Ni3S (Cmcm) was studied in DFT (PBEsol), where its unit cell volume (16 atoms) equals 179.9 Å³.